Simulation summary

At the r2SCAN level, monoclinic Ca11 Fe2 N10 (Cm, #8) shows an effective density of states for holes at T = 300 K of 7.6e+19 per cm³, a VB1–VB2 splitting in the spin channel of the VBM of 0.38 eV and a magnitude of the VBM offset between spin channels of 0.08 eV.
According to r2SCAN, trigonal O2 S1 Sm2 (P-3m1, #164) has a maximum phonon wavenumber of 545 cm⁻¹, a highest zone-centre LO frequency of 544 cm⁻¹, an average phonon frequency ⟨ω⟩ of 265 cm⁻¹, a Debye temperature from the mean phonon frequency of 508 K, a maximum phonon gap width Δω_max of 0 cm⁻¹ and a ZPVE of 49.2 meV/atom.
At the HSE06 level, Ba(H2PO2)2 (Ccce) shows a high-frequency dielectric constant ε∞ of 2.60, a refractive index (RI) of 1.61, an optical birefringence of 0.021, a normal-incidence reflectivity from ε∞ of 0.055 and an electronic dipole polarizability of 12.0 Å³ per formula unit.
According to r2SCAN, monoclinic Hf1 O9 Se3 (Cc, #9) has a ΔHf of -1.4 eV atom⁻¹.
According to r2SCAN, tetragonal In1 Y1 Zr2 (P4/mmm, #123) has a hyperbolic spectral bandwidth Δ(ħω) of 0.00 eV and an average interband contribution to Im(ε) in the 800–2500 nm range of 42.
According to r2SCAN, tetragonal Cu1 Fe4 Pd15 (P4/mmm, #123) has a Bader partial charge averaged over Fe sites of 0.85 e, a Bader partial charge averaged over Pd sites of -0.25 e and a Bader partial charge averaged over Cu sites of 0.28 e.
According to HLE16, monoclinic O7 Sc2 Sn1 Ti1 (Cm, #8) has an average high-frequency dielectric constant of 3.916 and a directionally averaged long-wavelength refractive index of 1.979.
According to HSEsol, tetragonal As1 Br2 Cl1 Sr3 (P4/mmm, #123) has a lowest zone-center optical phonon frequency (negative if imaginary) of 28.97 cm⁻¹.
According to r2SCAN+rVV10, orthorhombic Ag3 Cs1 Nd2 Te5 (Cmcm, #63) has a B0 of 37 GPa.
According to r2SCAN, orthorhombic AgInS2 has a maximum phonon wavenumber of 344 cm⁻¹, a highest zone-centre LO frequency of 344 cm⁻¹, an average phonon frequency ⟨ω⟩ of 171 cm⁻¹, a Debye temperature from the mean phonon frequency of 328 K, a maximum phonon gap width Δω_max of 64 cm⁻¹ and a ZPVE of 31.8 meV/atom. When AgInS2 (chalcopyrite, I-42d) is measured, the Debye temperature is 201 K.
According to r2SCAN, monoclinic Al1 B1 S3 (Cc, #9) has a G-modulus of 35 GPa and a Young's modulus of 85 GPa.
At the HSE06 level, an O self-interstitial in melt-quenched amorphous Al2SiO5 (⟨…⟩ over sites) (remark: this method missed its lab check; a learned potential made the glass; HSE06 spreads holes too much in silica; only 1 of 6 sites gave a value) shows an ε_vert(0→-1) − E_VBM of 6.22 eV and an energy separation from the vertical 0 → -1 level up to the conduction band edge of -0.65 eV.
At the r2SCAN level, orthorhombic Al3 Ga3 Ti2 (Pmmm, #47) shows a stiffness matrix element C44 of 60.2 GPa, a stiffness matrix element C55 of 62.2 GPa and a stiffness matrix element C66 of 69.4 GPa.
At the r2SCAN+U level, Ba2NiFe10Sn2O22 (P-3m1) shows a magnetization of 0.32 T.
According to r2SCAN shifted to the HSE06 gap, monoclinic Ba1 Cu8 Mg2 O26 V6 (Pm, #6) has an energy at which direct absorption first reaches 1 per micrometre of 3.25 eV, a computed absorption edge offset above Eg of 0.23 eV, an energy at which direct absorption first reaches 10 per micrometre of 3.60 eV, an α_direct at λ = 589 nm of 0.00 per μm and a limiting efficiency of a 0.5-micrometre-thick solar cell based on the direct absorption spectrum of 2.8 %.
According to r2SCAN+U, trigonal Cl6 Cr1 Na3 (P-31c, #163) has a fully spin-polarised energy range at the top of the valence band of 0.19 eV and an onset of opposite-spin states above the bottom of the conduction band of 1.37 eV.
At the vdW-DF-cx level, orthorhombic F2 O1 (Pnma, #62) shows a mean atomic volume of 15 A^3/atom.
At the r2SCAN level, orthorhombic La1 Zn4(001) (Cmcm, #63) (2 Zn termination above LaZn2 and, on the other side, LaZn2 termination above 2 Zn) shows a surface energy averaged over both terminations of 1.17 J m⁻² and a mean direction-averaged surface stress (tensile positive) of 0.5 N/m.
At the r2SCAN level, orthorhombic Cu3 Gd1 O3 (Pccn, #56) shows a ΔHf of -1.6 eV atom⁻¹.
At the HSE06 level, trigonal Co1 F6 Na1 Rh1 (P312, #149) (using the AgCoRhF6 cell parameters) shows a R(589 nm) of 4.384 %, a refractive index at 589 nm of 1.530, a k (589 nm) of 0.000, a refractive index at 193 nm of 1.647 and a k (193 nm) of 0.013.
According to r2SCAN, alpha-In(IO3)3 has a conduction-band density-of-states effective mass of 1.3 mₑ, an electron effective density of states (Nc) at 300 K of 3.6e+19 per cm³, a spacing of the two lowest CBs of 0.09 eV, an effective mass of holes of 13 mₑ, a density-of-states mass md* for holes of 16 mₑ and an effective density of states for holes at T = 300 K of 1.6e+21 per cm³.
At the r2SCAN+U level, orthorhombic F2 O4 V3 (Pmn2_1, #31) shows a net magnetization of 0.6 Bohr magnetons per atom.
According to r2SCAN, orthorhombic Al2 Ca1 Pd1 (Cmcm, #63) has a stiffness matrix element C44 of 32.4 GPa, a stiffness matrix element C55 of 67.2 GPa and a stiffness matrix element C66 of 36.3 GPa.
According to r2SCAN+rVV10, BaRhSi (P4/nmm) has a B0 of 36 GPa.